According to BEEF-vdW, trigonal PtCu₂Al₃ in P-3m1, trigonal has an E_form of -0.46 eV per atom.
According to r²SCAN, hexagonal Y₂PtAs₂ in P6₃mc, hexagonal has an E_form of -1.52 eV per atom.
According to PBEsol, monoclinic LuGa₃SiGe₃O₁₄ in C2/m, monoclinic has an E_form of -2.05 eV per atom.
According to SCAN+rVV10, orthorhombic BiSbS₂F₂ in Pmn2₁, orthorhombic has an E_form of -1.28 eV per atom.
At the HSE06 level, monoclinic Ca₂Ge₃O₈ in C2/m, monoclinic shows an E_form of -2.23 eV per atom.
At the PET-OMat-S (machine-learned potential) level, monoclinic SrCuIn in C2/m, monoclinic shows an E_form of -0.27 eV per atom.
At the MACE-MPA-0 (machine-learned potential) level, orthorhombic SrCaSn₂O₆ in Imm2, orthorhombic shows an E_form of -2.37 eV per atom.
At the r²SCAN level, orthorhombic Rh₅GeSi₂ in Pbam, orthorhombic shows an E_form of -0.65 eV per atom.
At the rev-vdW-DF2 level, Co2Ni2GaHg3 in Fmmm (remark: doubtful: it includes the strain energy of another functional's geometry) shows an E_form of 0.23 eV per atom.
According to PBEsol, monoclinic Ba₂Pt₆Si in C2/m, monoclinic has an E_form of -0.58 eV per atom.
As measured, CuInSe2 (I-42d) has a formation enthalpy of -200 kJ/mol. At the LDA level, trigonal CuInSe₂ (copper indium diselenide) in P3m1, trigonal (remark: doubtful: it includes the strain energy of another functional's geometry) shows an E_form of -0.33 eV per atom.
At the r²SCAN level, orthorhombic Ti₂TaAl in Cmcm, orthorhombic shows an E_form of -0.27 eV per atom.
According to r²SCAN, La5Au2Zn in I4/mcm has an E_form of -0.51 eV per atom.
According to r2SCAN+rVV10, orthorhombic Ce(AsO₄)F in Pnma, orthorhombic has an E_form of -2.62 eV per atom.
At the HSE06 level, Hf2MoPd in Fm-3m (remark: doubtful: it includes the strain energy of another functional's geometry) shows an E_form of -0.43 eV per atom.
According to r²SCAN, Hf6NbSn2 in P-62m has an E_form of -0.20 eV per atom.
According to HSE06, orthorhombic W₃Nb in Cmcm, orthorhombic (remark: doubtful: it includes the strain energy of another functional's geometry) has an E_form of -0.05 eV per atom.
According to r²SCAN, ScMn2Ge2 in I4/mmm has an E_form of -0.45 eV per atom.
According to r²SCAN, ErTaO4 in C2/c has an E_form of -3.59 eV per atom.
At the r²SCAN level, NpPd3 in Pm-3m shows an E_form of -0.72 eV per atom.
At the r2SCAN+rVV10 level, monoclinic TlYBr₄ in C2/m, monoclinic shows an E_form of -1.71 eV per atom.
At the r²SCAN level, TmYO2(O2) in Cm shows an E_form of -3.28 eV per atom.
According to vdW-DF-cx, orthorhombic BaIrO₂ in Cmcm, orthorhombic has an E_form of -1.81 eV per atom.
According to r²SCAN, La2CuPtO6 in C2/m has an E_form of -2.25 eV per atom.